Computed values

Q: What does r²SCAN give for Ti5Sn3O (P6_3/mcm, #193)?
A: The bare intraband plasma frequency ħω_p is 2.38 eV, the minimum principal-axis bare plasma energy ħω_p,min is 1.72 eV, the lowest-energy plasmon is 16.06 eV, the solar absorptance of an opaque sample is 47 %, the luminous transmittance of a 10 nm thick film is 26 % and the width of the photon-energy range with hyperbolic dispersion is 0.00 eV.

Task: estimate the rev-vdW-DF2 result for AgC2N3 (Cmcm, #63) (remark: doubtful: it relaxed to a cell whose proportions differ from the given one's by over 8%).
Answer: E_form 0.37 eV/atom

Task: estimate the GGA-PBEsol result for FrAgSnCl2F4 (C2) (+1.6% biaxial strain in the (001) plane, other dimensions held) (remark: doubtful).
Answer: harmonic mean of the directional hole effective masses 6.057 m0

Q: What does r2SCAN+rVV10 give for a film of NiGe(001) (Pnma) on CaO(100) (Fm-3m)?
A: The shortest distance across the interface is 1.92 angstrom and the interfacial dipole energy is 2.52 eV.

Task: estimate the GW (G0W0 from HSE06) result for HfSn4S8Se2 (P3m1, #156).
Answer: calculated direct gap E_g,dir 2.321 eV

Q: What does r²SCAN give for a (10-10) film of Ag5Al (about 9 Å thick ({11-20} on the underlying hexagonal axes))?
A: The work function is 4.28 eV.

Task: estimate the r2SCAN + spin-orbit coupling result for electrons as charge carriers in BaAuTeF (P4/nmm, #129) (remark: The undoped crystal's own electrons and holes change the coefficient by 10 μV/K or more up to 10¹⁸ per cm³ at 900 K, and the second set's often at heavier doping and lower temperature too. Those values hang on the gap, and on giving electrons and holes the same relaxation time. r2SCAN usually makes a gap too narrow. HSE06 gives these bands a gap of 1.33 eV).
Answer: thermoelectric power at 900 K and a carrier density of 1e+18 cm⁻³ -427 uV/K, thermoelectric power at 900 K and a carrier density of 1e+19 cm⁻³ -371 uV/K, thermoelectric power at 900 K and a carrier density of 1e+20 cm⁻³ -182 uV/K and thermoelectric power at 900 K and a carrier density of 1e+21 cm⁻³ -62 uV/K

Q: What does r2SCAN+rVV10 give for C18H15BrF3NO (P1, #1)?
A: The number of 2p electrons per nitrogen atom in filled states is 3.7, the centre of gravity of the occupied N 2p states with respect to the top of the valence band is -5.91 eV, the number of 4p electrons per bromine atom in filled states is 5.0, the centre of gravity of the occupied Br 4p states with respect to the top of the valence band is -2.44 eV, the number of 2p electrons per fluorine atom in filled states is 5.2 and the centre of gravity of the occupied F 2p states with respect to the top of the valence band is -6.19 eV.

Task: estimate the r²SCAN result for Pb7C2 (C2/m, #12).
Answer: magnetic moment 0.00 Bohr magnetons per atom

Q: What does HSE06 give for carbon on the boron site in YMoB4 (Pbam, #55) (Wyckoff site 4h, x = 0.11, y = 0.55, z = 0.5)?
A: The (+/0) charge transition level above the VBM is 0.53 eV and the (+/0) charge transition level below the CBM is 0.00 eV.

Task: estimate the HSE06 result for SrLaAg2Ge2 (P-3m1, #164).
Answer: softest optical mode frequency at q = 0 (negative if unstable) 57.60 cm-1

Q: What does r2SCAN+U and HSE06 give for Cs2Ni(SO4)2·6H2O (P21/c)?
A: The frequency of the highest polar LO mode is 3508 cm-1.

Q: What does r2SCAN+rVV10 give for SrTb2Se4 (Pnma, #62)?
A: The volume per atom is 27.6 A^3/atom.

Task: estimate the G0W0 with spin-orbit coupling result for Y2MgSe4 (Fd-3m).
Answer: calculated E_g 2.88 eV

Q: What does HSE06 give for K2Ca(SO4)2·H2O (P2_1/m, #11)?
A: The calculated minimum direct band gap is 7.45 eV and the calculated energy gap including spin-orbit interaction is 7.45 eV.

Task: estimate the phonons alone in r2SCAN, at 300 K result for Ba6Zn2Ga (Fmmm, #69).
Answer: electron MFP at 300 K (r²SCAN, incl. SOC correction if any) 5.1 nm and ρ_ph(300 K) from r2SCAN with any SOC correction 53.61 μΩ-cm